1. rock-salt ZrN [Fm-3m]: vdW-DF-cx cell volume V (8 atoms) 95.04 Å³, volume per atom 11.88 Å³